Computed values

Calculations on Nd2AlO3N (space group I4mm, tetragonal) with PBE yield a shear modulus of 105 GPa and a Young's modulus of 262 GPa.